Simulation summary

* rock-salt CaS [Fm3̄m]: MACE-MPA-0+D3(BJ) (machine-learned potential) unit cell volume 179.9 Å³, number of atoms in the cell 8
* Mn5Fe [Cm]: PET-OMat-S (machine-learned potential) unit cell volume (Z = 2) 127.5 Å³
* lithium manganese fluoride (LiMnF₃) [R3̄]: PBEsol unit cell volume (hexagonal axes) 330.1 Å³, number of atoms in the cell 30
* cristobalite SiO₂ [P4₁2₁2]: non-SCC DFTB (tight binding) unit cell volume 162.2 Å³, number of atoms in the cell 12, volume per atom 13.51 Å³
* SrSc2O4 [Pnma]: PBEsol cell volume V 342.8 Å³, number of atoms in the cell 28
* Se₈O₁₅ [C2]: r2SCAN unit cell volume (46 atoms) 722.2 Å³
* potassium silver tin telluride (KAgSnTe₂) [Pnma]: r²SCAN+rVV10 unit-cell volume (Z = 4) 624.4 Å³
* Gd-Lu-Pb compound Gd₂Lu₃Pb₃ [P6₃/mcm]: r2SCAN conventional cell volume (16 atoms) 455.7 Å³, volume per atom 28.48 Å³